We ran GGA-PBEsol on Al4NP2As (space group #115) and found that its formation energy is -0.57 eV per atom.
When Cl on O's site in BaMgO2 (space group Cmcm) (site 4c at 0 0.69 0.25, in the growth that favours it most) is calculated with r²SCAN with HSE06 band edges (remark: further charges may be stable), the formation energy in the +1 charge state with the Fermi level at the valence band maximum is -2.00 eV and the formation energy in the 0 charge state with the Fermi level at the valence band maximum is 2.65 eV.
When CsLiNd2S4 (space group #63) is calculated with r²SCAN+rVV10, the conduction-band effective mass is 0.58 m₀.
We ran r²SCAN+U+rVV10 on NiRe2O8 (space group C2/m) and found that its Pugh ratio (K/G) is 1.06, its longitudinal wave speed cL is 2.87 km/s, its transverse wave speed cT is 1.85 km/s, its average speed of sound is 2.03 km/s, its ΘD is 250 K and its minimum lattice contribution to the thermal conductivity is 0.62 W/(m K).
We ran r²SCAN on a neutral Mn vacancy in Mn3Ni5 (space group Cmmm) (site 2a at 0 0 0, Mn-rich) and found that its unrelaxed formation energy E_f is 2.36 eV and its net magnetic moment change Δμ is 5.3 Bohr magnetons.
We ran r²SCAN on a (101)-oriented cesium chromate surface (space group #62) (terminated by O over O, from the bulk band edges) and found that its valence band maximum below the vacuum level is 6.60 eV.
We ran r²SCAN on Er4Ni13C4 (space group Cmmm) and found that its unscreened Drude plasma energy is 2.15 eV, its lowest principal unscreened plasma frequency is 1.90 eV, its lowest plasmon energy is 11.84 eV, its Q_LSP (−ε′/ε″) at 633 nm is 0.04, its solar absorptivity of the opaque material is 44 % and its luminous transmittance T_lum for a 10 nm thin film is 27 %.
When SrCeInCl6 (space group #163) is calculated with r²SCAN+U, the absolute value of eQV_zz/h at the indium nucleus is 14.1 MHz, the highest pure quadrupole resonance frequency of indium is 2.35 MHz, the electric field gradient (EFG) Vzz at chlorine nuclei is -3.30 ×10²¹ V/m², the quadrupole asymmetry parameter for chlorine is 0.55, the absolute value of eQV_zz/h at the chlorine nucleus is 6.52 MHz and the highest pure quadrupole resonance frequency of chlorine is 3.42 MHz.
When Ga3PSe3 (space group #31) is calculated with r²SCAN, the electric field gradient (EFG) Vzz at phosphorus nuclei is 0.29 ×10²¹ V/m² and the quadrupole asymmetry parameter for phosphorus is 0.90.
When CuInSnSe4 (space group #82) (at a temperature of 300 K) is calculated with r²SCAN+rVV10, the cutoff frequency for 50% of the phonon heat transport in 100 nm grains is 38 cm^-1 and the cutoff frequency for 90% of the phonon heat transport in 100 nm grains is 65 cm^-1.
We ran r²SCAN+U on Co2Fe3P6TeO24 (space group P1) and found that its C45 is -2.3 GPa, its C46 is 1.5 GPa and its C56 is 6.1 GPa.
When Ag3SbBr2F6 (space group #12) is calculated with r²SCAN, the energy above the convex hull is 2 meV per atom, the cohesive energy (E_coh) is 3.22 eV per atom, the density ρ is 5.22 g cm⁻³ and the formation energy per atom including spin-orbit coupling is -1.626 eV per atom.
We ran r²SCAN+rVV10 on Rb2ZrCl8 (space group #12) and found that its mean Bader atomic volume of rubidium is 29.1 Å^3, its mean Bader atomic volume of zirconium is 11.6 Å^3 and its mean Bader atomic volume of chlorine is 32.9 Å^3.
When CsSrSb (space group #194) is calculated with r²SCAN (remark: without LO-TO splitting), the highest optical phonon frequency at Γ is 106 cm^-1.
We ran r²SCAN on CaZnO2 (space group #33) (at a temperature of 300 K) and found that its cutoff frequency for 50% of the phonon heat transport in 100 nm grains is 93 cm^-1 and its cutoff frequency for 90% of the phonon heat transport in 100 nm grains is 201 cm^-1.
When HfZrSnC (space group #186) is calculated with r²SCAN, the unscreened Drude plasma energy is 5.00 eV, the lowest principal unscreened plasma frequency is 3.73 eV, the lowest plasmon energy is 17.14 eV, the solar absorptivity of the opaque material is 46 %, the luminous transmittance T_lum for a 10 nm thin film is 27 % and the hyperbolic spectral bandwidth Δ(ħω) is 0.00 eV.
We ran r²SCAN+rVV10 on cubic TmAu(110) on top of monoclinic As2Se3(010), fit 2 (remark: this method failed a lab check: work of separation) and found that its interfacial work of separation is 1.75 J m-2.
When a (011)-oriented B31 rhodium silicide surface (terminated by Si over Rh) is calculated with r²SCAN, the shift of the outer Si atoms toward the vacuum, relative to the slab midplane is -0.29 Å.
When valence-band holes in Cs2PaF7 (space group #15) is calculated with r²SCAN+SOC (remark: The holes are so heavy that they may hop rather than move in bands, which the calculation assumes), the thermopower S with 1e+18 carriers/cm³ at 900 K is 828 μV/K, the thermopower S with 1e+19 carriers/cm³ at 900 K is 629 μV/K, the thermopower S with 1e+20 carriers/cm³ at 900 K is 431 μV/K and the thermopower S with 1e+21 carriers/cm³ at 900 K is 232 μV/K.
We ran r²SCAN shifted to the HSE06 gap on BaSrW2O8 (space group #119) and found that its long-wavelength index of refraction is 1.79, its electronic part of the relative permittivity (εel) is 3.22, its refractive index at 589 nm is 1.82, its zero-frequency electronic birefringence Δn(0) is 0.079, its birefringence at 589 nm is 0.084 and its Abbe number is 42.
When K2ReS4 (space group P21/m) is calculated with r²SCAN+rVV10, the on-site magnetic moment m_Re is 0.45 Bohr magnetons.
When silicon disulfide (space group #14) is calculated with the RPA on formation and cohesion (on r²SCAN's orbitals), the E_coh (RPA) is 4.09 eV per atom and the RPA formation energy is -0.78 eV per atom. As measured, SiS2 (Ibam) has a cohesive energy of 4.21 eV per atom (heats of formation) and a formation enthalpy of -0.8658 eV/atom (298 K).
When a neutral Ta vacancy (Vac_Ta) (site 1 of 5) in Ta5W2VC8 (space group #8) (48-atom simulation cell, with respect to the elemental phases) is calculated with PET-MAD-S 1.6 (machine-learned potential), the formation enthalpy is 3.74 eV.
When CaPdP (space group P63/mmc) is calculated with MS-B86bl, the volume is 20.4 A^3/atom.
We ran r²SCAN+rVV10 on Cd(SH)I (space group #31) and found that its mean Bader atomic volume of cadmium is 18.2 Å^3, its mean Bader atomic volume of hydrogen is 5.9 Å^3, its mean Bader atomic volume of sulfur is 27.6 Å^3 and its mean Bader atomic volume of iodine is 42.1 Å^3.
When a Cl-for-O substitution (Cl_O) in Ba3Sc(CO3)F7 (space group #63) (8g site at (0.1, 0.59, 0.25), under growth conditions most favorable to the defect) is calculated with r²SCAN with HSE06 band edges (remark: further charges may be stable), the energy of defect formation with the Fermi level at the gap centre is 2.78 eV.
We ran r²SCAN on Ti2Co2Zn (space group #127) and found that its volume dependence of the magnetic moment, ∂ln m/∂ln V is 5.49 and its hydrostatic bulk modulus is 142 GPa.
When Cr2Pd3Pt3 (space group #69) (FM ordering) is calculated with LDA, the density of electronic states g(E) within roughly 0.4 eV on either side of the Fermi level is 1.162 states/eV per atom, the spin polarisation near the Fermi level is 56.34 % and the largest on-site spin moment is 2.567 Bohr magnetons.
We ran GGA-PBEsol on MnCu (space group #51) (periodic 2/2 multilayer) and found that its density of electronic states g(E) within roughly 0.4 eV on either side of the Fermi level is 0.958 states/eV per atom.
When the (010) surface of Hf3TaNb2C6 (space group C2/m) (4.8 Å film) is calculated with HSE06, the computed band gap Eg is 0.00 eV.
When LiBiSe2 (space group I41/amd) is calculated with r²SCAN+rVV10, the net magnetization is 0.00 Bohr magnetons per atom.
We ran LDA on a (0001)-oriented slab of Mg4PdAu2 (~15 Å thick, indexed on the ordered crystal's axes, outermost Mg replaced by Cd) and found that its computed band gap Eg is 0.00 eV.